r2SCAN+rVV10 with HSE06 band edges run on Tl4SiS4 (No. 9), substitutional phosphorus on the sulfur site, Wyckoff site 4a, (x, y, z) = (0.47, 0.06, 0.62), atomic chemical potentials minimizing the defect formation energy finished: defect formation energy ΔHD,q (q = -1, EF = EV) = 1.82 eV, defect formation energy ΔHD,q (q = -2, EF = EV) = 4.44 eV
r2SCAN with HSE06 band edges run on α-quartz GeO2, lithium in an interstitial position, at the allowed chemical potentials that minimize its formation energy (remark: further charges may be stable) finished: defect formation energy ΔHD,q (q = +1, EF = EV) = -3.43 eV
r2SCAN+rVV10 with HSE06 band edges run on Ba2CaTe3 (No. 164), calcium monovacancy, at the allowed chemical potentials that minimize its formation energy finished: defect formation energy ΔHD,q (q = +2, EF = EV) = 1.39 eV, defect formation energy ΔHD,q (q = +1, EF = EV) = 2.26 eV, defect formation energy ΔHD,q (q = 0, EF = EV) = 2.48 eV, defect formation energy ΔHD,q (q = -1, EF = EV) = 2.76 eV, defect formation energy ΔHD,q (q = -2, EF = EV) = 3.56 eV
r2SCAN with HSE06 band edges run on Ag2CuAsO4 (No. 1), arsenic on the copper site, at the allowed chemical potentials that minimize its formation energy (remark: further charges may be stable) finished: defect formation energy ΔHD,q (q = +2, EF = EV) = 0.46 eV
r2SCAN with HSE06 band edges run on dolomite (CaMg(CO3)2), substitutional fluorine on the oxygen site, at the allowed chemical potentials that minimize its formation energy finished: defect formation energy ΔHD,q (q = +1, EF = EV) = -1.14 eV, defect formation energy ΔHD,q (q = 0, EF = EV) = 2.71 eV, defect formation energy ΔHD,q (q = -1, EF = EV) = 7.04 eV
r2SCAN with HSE06 band edges run on α-NaSbS2, substitutional nickel on the antimony site, at the allowed chemical potentials that minimize its formation energy finished: defect formation energy ΔHD,q (q = +1, EF = EV) = 1.13 eV, defect formation energy ΔHD,q (q = 0, EF = EV) = 0.75 eV, defect formation energy ΔHD,q (q = -1, EF = EV) = 1.05 eV, defect formation energy ΔHD,q (q = -3, EF = EV) = 3.73 eV
r2SCAN with HSE06 band edges run on monoclinic Bi4Ti3O12, bismuth self-interstitial, at the allowed chemical potentials that minimize its formation energy (remark: From another starting structure this defect rearranged the whole cell, so a lower form exists, its energies are upper limits, and its levels may be wrong) finished: defect formation energy ΔHD,q (q = -1, EF = EV) = 9.69 eV
r2SCAN with HSE06 band edges run on SrWON2 (No. 1), substitutional cerium on the strontium site, lattice site 1a (0.74 0.77 0.75), host decomposition products as atomic reservoirs (remark: further charges may be stable) finished: defect formation energy ΔHD,q (q = +2, EF = EV) = -2.17 eV, defect formation energy ΔHD,q (q = +1, EF = EV) = -1.21 eV
r2SCAN with HSE06 band edges run on CuAu-ordered Ga0.5Al0.5As, hydrogen in an interstitial position, at the allowed chemical potentials that minimize its formation energy finished: defect formation energy ΔHD,q (q = +1, EF = EV) = 1.35 eV, defect formation energy ΔHD,q (q = -1, EF = EV) = 2.97 eV
r2SCAN with HSE06 band edges run on ZnRhF5 (No. 15), hydrogen in an interstitial position, at the allowed chemical potentials that minimize its formation energy finished: defect formation energy ΔHD,q (q = +1, EF = EV) = -0.96 eV, defect formation energy ΔHD,q (q = 0, EF = EV) = 1.05 eV, defect formation energy ΔHD,q (q = -1, EF = EV) = 4.07 eV
r2SCAN with HSE06 band edges run on BaSi4O9 (P-6c2), interstitial Ba, in the growth that favours it most (remark: further charges may be stable) finished: defect formation energy ΔHD,q (q = +2, EF = EV) = -4.48 eV
r2SCAN+rVV10 with HSE06 band edges run on hexagonal Rb3Sb, hydrogen in an interstitial position, at the allowed chemical potentials that minimize its formation energy (remark: further charges may be stable) finished: defect formation energy ΔHD,q (q = +1, EF = EV) = 0.44 eV, defect formation energy ΔHD,q (q = -1, EF = EV) = 1.54 eV
r2SCAN with HSE06 band edges run on cubic BaSnO3 (Pm-3m), N on O's site, in the growth that favours it most finished: defect formation energy ΔHD,q (q = +1, EF = EV) = 1.58 eV, defect formation energy ΔHD,q (q = 0, EF = EV) = 2.91 eV, defect formation energy ΔHD,q (q = -1, EF = EV) = 5.22 eV
r2SCAN with HSE06 band edges run on orthorhombic CaTiO3 (No. 62), calcium on the titanium site, at the allowed chemical potentials that minimize its formation energy (remark: further charges may be stable; By its imaginary polar vibration the perfect crystal would distort at 0 K, and these numbers are for the undistorted form) finished: defect formation energy ΔHD,q (q = 0, EF = EV) = 4.73 eV, defect formation energy ΔHD,q (q = -1, EF = EV) = 4.97 eV, defect formation energy ΔHD,q (q = -2, EF = EV) = 5.87 eV
r2SCAN with HSE06 band edges run on PdSO4 (No. 15), substitutional carbon on the oxygen site, Wyckoff site 8f, x = 0.17, y = 0.06, z = 0.79, optimal growth conditions for forming this defect (remark: further charges may be stable) finished: defect formation energy ΔHD,q (q = +2, EF = EV) = 2.81 eV, defect formation energy ΔHD,q (q = +1, EF = EV) = 3.18 eV, defect formation energy ΔHD,q (q = 0, EF = EV) = 4.11 eV
r2SCAN with HSE06 band edges run on monoclinic Ba2BiTaO6, bismuth on the barium site, at the allowed chemical potentials that minimize its formation energy (remark: further charges may be stable; The perfect crystal gains by a distortion that a defect or a carrier set off in another calculation, so it is probably unstable at 0 K, and these numbers are for the undistorted form) finished: defect formation energy ΔHD,q (q = +3, EF = EV) = -1.17 eV, defect formation energy ΔHD,q (q = 0, EF = EV) = 2.15 eV, defect formation energy ΔHD,q (q = -1, EF = EV) = 4.10 eV, defect formation energy ΔHD,q (q = -2, EF = EV) = 6.20 eV, defect formation energy ΔHD,q (q = -3, EF = EV) = 8.06 eV
r2SCAN with HSE06 band edges run on cristobalite-type BPO4 (No. 82), hydrogen in an interstitial position, at the allowed chemical potentials that minimize its formation energy finished: defect formation energy ΔHD,q (q = +1, EF = EV) = -2.34 eV, defect formation energy ΔHD,q (q = 0, EF = EV) = 3.54 eV, defect formation energy ΔHD,q (q = -1, EF = EV) = 8.44 eV
r2SCAN+rVV10 with HSE06 band edges run on Zn3BeTe4 (No. 121), substitutional lithium on the beryllium site, at the allowed chemical potentials that minimize its formation energy finished: defect formation energy ΔHD,q (q = 0, EF = EV) = 1.03 eV, defect formation energy ΔHD,q (q = -1, EF = EV) = 1.10 eV
r2SCAN+rVV10 with HSE06 band edges run on TlCuThSe3 (No. 63), copper on the thorium site, at the allowed chemical potentials that minimize its formation energy (remark: further charges may be stable) finished: defect formation energy ΔHD,q (q = +3, EF = EV) = 2.33 eV, defect formation energy ΔHD,q (q = +1, EF = EV) = 1.86 eV, defect formation energy ΔHD,q (q = 0, EF = EV) = 2.11 eV, defect formation energy ΔHD,q (q = -1, EF = EV) = 2.33 eV, defect formation energy ΔHD,q (q = -2, EF = EV) = 3.12 eV, defect formation energy ΔHD,q (q = -3, EF = EV) = 3.97 eV
r2SCAN with HSE06 band edges run on KSrCoH6 (No. 216), substitutional yttrium on the strontium site, chemical potentials set by the host's decomposition products (remark: further charges may be stable) finished: defect formation energy ΔHD,q (q = +1, EF = EV) = -2.45 eV
r2SCAN with HSE06 band edges run on AgScS2 (P-3m1), Zr on Sc's site, in the growth that favours it most (remark: further charges may be stable) finished: defect formation energy ΔHD,q (q = +1, EF = EV) = -0.55 eV, defect formation energy ΔHD,q (q = 0, EF = EV) = 1.37 eV
r2SCAN with HSE06 band edges run on M'-LuTaO4 (No. 13), substitutional zirconium on the lutetium site, at the allowed chemical potentials that minimize its formation energy finished: defect formation energy ΔHD,q (q = +1, EF = EV) = -4.11 eV, defect formation energy ΔHD,q (q = 0, EF = EV) = 0.70 eV, defect formation energy ΔHD,q (q = -1, EF = EV) = 6.23 eV
r2SCAN with HSE06 band edges run on low-temperature Ru2Ge3, ruthenium monovacancy, Wyckoff 4c, x = 0, y = 0.04, z = 0.25, in the chemical potential limit that most favors the defect finished: defect formation energy ΔHD,q (q = -2, EF = EV) = 2.50 eV
r2SCAN with HSE06 band edges run on Ca4NiO6 (R-3c), interstitial H, in equilibrium with the phases into which the crystal would decompose finished: defect formation energy ΔHD,q (q = +1, EF = EV) = -0.83 eV, defect formation energy ΔHD,q (q = 0, EF = EV) = 0.93 eV